Crystal & Space group & Method & Result \\
\hline
Pt3SSe2Te3 & P3m1 & DFT-LDA & unit-cell volume 192.7 Å³; number of formula units Z 1; volume per atom 21.42 Å³ \\
KTcF6 & R-3 & r2SCAN+rVV10 & cell volume V (hexagonal axes, Z = 3) 333.8 Å³; volume per atom 13.91 Å³ \\
PtZn2In & I-4m2 & r2SCAN+SOC & unit cell volume 127.0 Å³; number of atoms in the cell 8 \\
TiSn2S6 & P-31m & rev-vdW-DF2 & volume of the conventional unit cell 197.0 Å³; number of atoms in the cell 9 \\
Ba3SrAu2O4I2 & Cm & DFT (r2SCAN) & unit-cell volume 667.3 Å³; number of formula units Z 2 \\
CeV4O12 & P4/nbm & DFT (r2SCAN) & unit cell volume 543.7 Å³; number of formula units Z 2; volume per atom 15.99 Å³ \\
C15 Laves phase CeIr2 & - & OFR2 & unit-cell volume 429.1 Å³; number of formula units Z 8; volume per atom 17.88 Å³ \\
Pd7Ge2Si2 & P3m1 & DFT (PBEsol) & unit cell volume (11 atoms) 169.5 Å³; volume per atom 15.41 Å³ \\
Hf3ScAs2 & P-4m2 & DFT (r2SCAN) & unit-cell volume 112.9 Å³; number of formula units Z 1; volume per atom 18.82 Å³ \\
CaIrGaSn & Cmc21 & SevenNet-0 (machine-learned potential) & cell volume (Z = 4) 337.8 Å³ \\
C16H13Cl3N2O3S & P-1 & r2SCAN+rVV10 & unit cell volume 829.2 Å³; number of formula units Z 2 \\
BiSbS2I2 & Pmc21 & r2SCAN+rVV10 & unit cell volume 365.8 Å³; number of atoms in the cell 12; volume per atom 30.48 Å³ \\